Computed values

GeSn [No. 225]
functional: GFN1-xTB (tight binding)
cell volume: 166.9 Å³
number of atoms in the cell: 8

Lu3RhZn2N [No. 227]
functional: PBEsol
conventional cell volume: 1838 Å³
number of formula units Z: 16

In6AsSb5 [P-4m2]
functional: PBE
volume of the unit cell (Z = 1): 423.7 Å³

InBNP [No. 187]
functional: r²SCAN+D3(BJ)
volume of the unit cell (Z = 1): 69.49 Å³

La3Si5 [No. 190]
functional: r2SCAN
volume of the conventional unit cell: 377.3 Å³
number of atoms in the cell: 16

Cd3Cr9S16 [No. 115]
functional: r2SCAN
cell volume V: 535.1 Å³
number of formula units Z: 1

SnSiGe2 [No. 160]
functional: PBEsol
unit-cell volume (hexagonal axes): 296.8 Å³
number of formula units Z: 3
volume per atom: 24.74 Å³

PaRhSn [No. 216]
functional: r2SCAN
unit cell volume: 282.7 Å³
number of atoms in the cell: 12

Li6SnGe [P4/mmm]
functional: r2SCAN
volume of the unit cell: 130.8 Å³
number of atoms in the cell: 8

AlHfIr2 [No. 225]
functional: SOGGA11
unit cell volume (Z = 4): 254.5 Å³

Hf2TiN3 [No. 164]
functional: r2SCAN
cell volume V: 65.64 Å³
number of atoms in the cell: 6

Hf3Ti2Se9Te [No. 156]
functional: r²SCAN+D3(BJ)
volume of the conventional unit cell: 365.9 Å³
number of formula units Z: 1

Tl2Lu3AsSe4 [No. 166]
functional: r²SCAN+rVV10
unit cell volume (hexagonal axes): 796.5 Å³
number of formula units Z: 3
volume per atom: 26.55 Å³

RbLiZnS2 [C2/c]
functional: PET-MAD-S 1.6 (machine-learned potential)
cell volume V: 447.8 Å³
number of atoms in the cell: 20
volume per atom: 22.39 Å³

YCu [Pm-3m]
functional: rVV10
conventional cell volume: 42.32 Å³
number of formula units Z: 1

quartz (silicon dioxide) [No. 152]
functional: BKS (force field)
cell volume: 114.3 Å³
number of formula units Z: 3

AgPtAuO2 [No. 156]
functional: r2SCAN
cell volume (Z = 1): 74.45 Å³
volume per atom: 14.89 Å³

CsFeSiO4 [Pmc21]
functional: HSE06
unit cell volume: 488.0 Å³
number of formula units Z: 4
volume per atom: 17.43 Å³

Si3C5 [No. 215]
functional: PBE
volume of the unit cell: 73.95 Å³
number of formula units Z: 1
volume per atom: 9.244 Å³

Sr4YO4N [No. 87]
functional: r2SCAN
unit-cell volume: 333.8 Å³
number of atoms in the cell: 20

Li3Ti4PdPt3In3Sn [No. 160]
functional: r²SCAN+rVV10
cell volume (hexagonal axes, 45 atoms): 740.2 Å³
volume per atom: 16.45 Å³

La8Ru2Bi7 [R-3m]
functional: r2SCAN
conventional cell volume (hexagonal axes, Z = 3): 1750 Å³
volume per atom: 34.32 Å³

AgHf2Se4 [No. 10]
functional: r²SCAN+rVV10
unit-cell volume: 166.5 Å³
number of atoms in the cell: 7
volume per atom: 23.79 Å³

MgCNi3 [Pm-3m]
functional: r2SCAN
unit cell volume (Z = 1): 54.20 Å³

Mg4RhGa [No. 140]
functional: r2SCAN
volume of the conventional unit cell (24 atoms): 460.8 Å³

YCa2SbO6 [R3]
functional: r²SCAN+D3(BJ)
unit-cell volume (hexagonal axes, 30 atoms): 399.7 Å³

Nb3As4 [No. 166]
functional: r²SCAN+rVV10
unit-cell volume (hexagonal axes, Z = 3): 391.0 Å³

Ca12Fe3Al4Zr8SbSi4O48 [C2]
functional: r²SCAN+U
cell volume (Z = 4): 3997 Å³
volume per atom: 12.49 Å³

LaCu3O4 [No. 223]
functional: r2SCAN
unit cell volume (16 atoms): 189.3 Å³

Si5C [No. 8]
functional: PET-OMat-S (machine-learned potential)
volume of the conventional unit cell (Z = 2): 202.2 Å³

Au4AgSb [No. 65]
functional: SG4
unit cell volume: 217.5 Å³
number of formula units Z: 2

Pb3HgSe2Te2 [No. 156]
functional: HSE06
unit cell volume (8 atoms): 321.9 Å³